[r2SCAN meta-GGA] BaZn₂AlSn intermetallic [No. 107]: C_abs/V of a small sphere in water (400–700 nm) = 12 μm²/μm³, C_abs/V of a small sphere in water (700–1350 nm) = 7.0 μm²/μm³
[r2SCAN meta-GGA] Hf₂Ga₃ intermetallic [No. 83]: C_abs/V of a small sphere in water (400–700 nm) = 11 μm²/μm³, C_abs/V of a small sphere in water (700–1350 nm) = 5.2 μm²/μm³
[r2SCAN meta-GGA] Ta2RhCu [P4mm]: C_abs/V of a small sphere in water (400–700 nm) = 9.2 μm²/μm³, C_abs/V of a small sphere in water (700–1350 nm) = 5.0 μm²/μm³
[r2SCAN meta-GGA] VFe₄Rh intermetallic [No. 65]: C_abs/V of a small sphere in water (400–700 nm) = 9.2 μm²/μm³, C_abs/V of a small sphere in water (700–1350 nm) = 5.3 μm²/μm³
[r2SCAN meta-GGA] MoSi2-type Ti₂Zn: C_abs/V of a small sphere in water (400–700 nm) = 15 μm²/μm³, C_abs/V of a small sphere in water (700–1350 nm) = 3.7 μm²/μm³
[r2SCAN meta-GGA] BaZrZn4 [P6/mmm]: C_abs/V of a small sphere in water (400–700 nm) = 20 μm²/μm³, C_abs/V of a small sphere in water (700–1350 nm) = 6.1 μm²/μm³
[r2SCAN meta-GGA] Y₂GeSi₂ [No. 71]: C_abs/V of a small sphere in water (400–700 nm) = 13 μm²/μm³, C_abs/V of a small sphere in water (700–1350 nm) = 4.2 μm²/μm³
[r2SCAN meta-GGA] ordered CaHf₀.₅Zr₀.₅As₂ [No. 10]: C_abs/V of a small sphere in water (400–700 nm) = 16 μm²/μm³, C_abs/V of a small sphere in water (700–1350 nm) = 3.8 μm²/μm³
[r2SCAN meta-GGA] Sr₃ZnAl₃ intermetallic [No. 12]: C_abs/V of a small sphere in water (400–700 nm) = 22 μm²/μm³, C_abs/V of a small sphere in water (700–1350 nm) = 6.6 μm²/μm³
[r2SCAN meta-GGA] yttrium nickel gallium germanide Y₃NiGa₃Ge₂ [No. 189]: C_abs/V of a small sphere in water (400–700 nm) = 11 μm²/μm³, C_abs/V of a small sphere in water (700–1350 nm) = 4.3 μm²/μm³
[r2SCAN meta-GGA] Pd₂PtSn₄ intermetallic [No. 166]: C_abs/V of a small sphere in water (400–700 nm) = 13 μm²/μm³, C_abs/V of a small sphere in water (700–1350 nm) = 5.0 μm²/μm³
[r2SCAN meta-GGA] hafnium niobium carbide Hf₂NbC₂ [No. 15]: C_abs/V of a small sphere in water (400–700 nm) = 15 μm²/μm³, C_abs/V of a small sphere in water (700–1350 nm) = 6.7 μm²/μm³
[r2SCAN meta-GGA] titanium vanadium hydride TiVH₄ [No. 123]: C_abs/V of a small sphere in water (400–700 nm) = 20 μm²/μm³, C_abs/V of a small sphere in water (700–1350 nm) = 5.4 μm²/μm³
[r²SCAN+rVV10] Y₈As₃TeSe₄ [No. 166]: C_abs/V of a small sphere in water (400–700 nm) = 13 μm²/μm³, C_abs/V of a small sphere in water (700–1350 nm) = 25 μm²/μm³
[r2SCAN meta-GGA] yttrium tantalum nitride YTa₂N₄ [No. 63]: C_abs/V of a small sphere in water (400–700 nm) = 8.0 μm²/μm³, C_abs/V of a small sphere in water (700–1350 nm) = 8.0 μm²/μm³
[r2SCAN meta-GGA] BaCaGaGeN [No. 11]: C_abs/V of a small sphere in water (400–700 nm) = 11 μm²/μm³, C_abs/V of a small sphere in water (700–1350 nm) = 3.2 μm²/μm³
[r2SCAN meta-GGA] zirconium nickel arsenide Zr₂NiAs [No. 38]: C_abs/V of a small sphere in water (400–700 nm) = 15 μm²/μm³, C_abs/V of a small sphere in water (700–1350 nm) = 5.5 μm²/μm³
[r2SCAN meta-GGA] ScPd₈Sn₂ intermetallic [No. 71]: C_abs/V of a small sphere in water (400–700 nm) = 16 μm²/μm³, C_abs/V of a small sphere in water (700–1350 nm) = 5.1 μm²/μm³
[r2SCAN meta-GGA] LaScNi₄Ga₂ intermetallic [No. 187]: C_abs/V of a small sphere in water (400–700 nm) = 19 μm²/μm³, C_abs/V of a small sphere in water (700–1350 nm) = 6.3 μm²/μm³
[r2SCAN meta-GGA] ordered ScIn₀.₅Ga₀.₅ [No. 123]: C_abs/V of a small sphere in water (400–700 nm) = 14 μm²/μm³, C_abs/V of a small sphere in water (700–1350 nm) = 7.1 μm²/μm³
[r2SCAN meta-GGA] Y₃Ag₂Ga₉ intermetallic [No. 71]: C_abs/V of a small sphere in water (400–700 nm) = 11 μm²/μm³, C_abs/V of a small sphere in water (700–1350 nm) = 4.7 μm²/μm³
[r2SCAN meta-GGA] strontium silver germanide Sr₂Ag₃Ge [No. 25]: C_abs/V of a small sphere in water (400–700 nm) = 25 μm²/μm³, C_abs/V of a small sphere in water (700–1350 nm) = 12 μm²/μm³
[r2SCAN meta-GGA] Hf3Pd12Bi [P4/mmm]: C_abs/V of a small sphere in water (400–700 nm) = 8.2 μm²/μm³, C_abs/V of a small sphere in water (700–1350 nm) = 3.1 μm²/μm³
[r2SCAN meta-GGA] Ta₂RuPt intermetallic [No. 123]: C_abs/V of a small sphere in water (400–700 nm) = 10 μm²/μm³, C_abs/V of a small sphere in water (700–1350 nm) = 6.6 μm²/μm³
[r2SCAN meta-GGA] niobium rhodium arsenide NbRhAs₂ [No. 62]: C_abs/V of a small sphere in water (400–700 nm) = 10 μm²/μm³, C_abs/V of a small sphere in water (700–1350 nm) = 5.6 μm²/μm³
[r2SCAN meta-GGA] Hf₂NbAu intermetallic [No. 123]: C_abs/V of a small sphere in water (400–700 nm) = 17 μm²/μm³, C_abs/V of a small sphere in water (700–1350 nm) = 5.5 μm²/μm³
[r2SCAN meta-GGA] HfCu₃Zn intermetallic [No. 11]: C_abs/V of a small sphere in water (400–700 nm) = 19 μm²/μm³, C_abs/V of a small sphere in water (700–1350 nm) = 4.2 μm²/μm³
[r2SCAN meta-GGA] ZnGa intermetallic [No. 123]: C_abs/V of a small sphere in water (400–700 nm) = 2.9 μm²/μm³, C_abs/V of a small sphere in water (700–1350 nm) = 1.1 μm²/μm³
[r2SCAN meta-GGA] CaAgGa intermetallic [No. 44]: C_abs/V of a small sphere in water (400–700 nm) = 20 μm²/μm³, C_abs/V of a small sphere in water (700–1350 nm) = 4.3 μm²/μm³
[r2SCAN meta-GGA] Sr₂NiZn₆ intermetallic [No. 164]: C_abs/V of a small sphere in water (400–700 nm) = 17 μm²/μm³, C_abs/V of a small sphere in water (700–1350 nm) = 4.0 μm²/μm³
[r2SCAN meta-GGA] LaRh₃Sn₂ intermetallic [No. 183]: C_abs/V of a small sphere in water (400–700 nm) = 18 μm²/μm³, C_abs/V of a small sphere in water (700–1350 nm) = 4.7 μm²/μm³
[r2SCAN meta-GGA] Y4AsS3 [I4/mmm]: C_abs/V of a small sphere in water (400–700 nm) = 40 μm²/μm³, C_abs/V of a small sphere in water (700–1350 nm) = 7.0 μm²/μm³